Crystal; Space group; Theory; Result
ScRhZn4; No. 216; PET-OMAD-S (machine-learned potential); "unit-cell volume 337.5 Å³; number of atoms in the cell 24"
Si25C23; No. 156; r²SCAN; "unit-cell volume 512.6 Å³; number of atoms in the cell 48"
In4N3As; No. 156; HSEsol+SOC; "unit-cell volume (8 atoms) 141.2 Å³; volume per atom 17.65 Å³"
Sc3ZrAs3S; No. 123; r²SCAN; "unit-cell volume 158.4 Å³; number of formula units Z 1"
NbOCl2Br; No. 12; rVV10; "unit-cell volume 478.7 Å³; number of atoms in the cell 20"
Ti3VB4; No. 6; PET-MAD-S 1.6 (machine-learned potential); "unit-cell volume 81.80 Å³; number of formula units Z 1; volume per atom 10.23 Å³"
ZrRuFePb; F-43m; r²SCAN; "unit-cell volume 264.8 Å³; number of atoms in the cell 16"
Cs2GeTeSe2; No. 12; r2SCAN+rVV10; "unit-cell volume 939.4 Å³; number of atoms in the cell 24"